formula	space group	method	result
NiPtTaO6	P42nm	HSE06 hybrid DFT	sizes of the largest moments within atomic spheres (Ni) 1.77 μB; sizes of the largest moments within atomic spheres (Pt) 0.31 μB; sizes of the largest moments within atomic spheres (O) 0.15 μB
AuIr₂Zr₂	P4/mbm	r2SCAN meta-GGA	mean Bader charge (Zr) 1.77 e; mean Bader charge (Ir) -1.47 e; mean Bader charge (Au) -0.60 e